Li₃GeC₂ (space group Imm2); PET-MAD-S 1.6 (machine-learned potential); unit cell volume (24 atoms) 367.2 Å³
Sc₄IrAu₂Zn (space group R-3m); BEEF-vdW; unit-cell volume (hexagonal axes, 24 atoms) 457.6 Å³
CuBi₂CrO₆ (space group C2/m); GGA-PBEsol (remark: doubtful); unit cell volume 240.1 Å³; number of atoms in the cell 20
LaCo2Al3 (space group P6/mmm); r2SCAN meta-GGA; conventional cell volume 102.5 Å³; number of formula units Z 1
Th₃Pd₂₀Ge₆ (space group Fm-3m); GGA-PBEsol; unit cell volume 1911 Å³; number of atoms in the cell 116
Y2Sc2AlInSb6 (space group P2/m); MACE-MPA-0 (machine-learned potential); cell volume (12 atoms) 330.3 Å³
Fe₃Pt₃Sb₂As (space group P-6); r2SCAN+rVV10; cell volume 156.3 Å³; number of formula units Z 1; volume per atom 17.37 Å³
TaVN (space group P4/nmm); PET-OMAD-S (machine-learned potential); volume of the conventional unit cell (6 atoms) 68.00 Å³; volume per atom 11.33 Å³